[DFT (r2SCAN)] Sc3AuC2 (P63/mmc): cell volume V (12 atoms) = 187.4 Å³, volume per atom = 15.62 Å³
[DFT (r2SCAN)] Au₃Ag₂Zn intermetallic (Cmmm): cell volume V (24 atoms) = 404.9 Å³
[PBEsol+D3] AsSBr (P2₁/m): cell volume V = 143.9 Å³, number of formula units Z = 2, volume per atom = 23.99 Å³
[DFT (r2SCAN)] Fe4CoPd3 (P4/mmm): cell volume V (Z = 1) = 105.3 Å³
[MACE-MPA-0+D3(BJ) (machine-learned potential)] GaAlAsSb (P3m1): cell volume V = 102.1 Å³, number of formula units Z = 1
[PBE+U] titanium orthosilicate (Cmmm): cell volume V = 113.1 Å³, number of formula units Z = 2
[LAK] CaBe2P2 (P-3m1): cell volume V = 80.65 Å³, number of formula units Z = 1
[WC] InScO3 (P63/mmc): cell volume V (10 atoms) = 128.8 Å³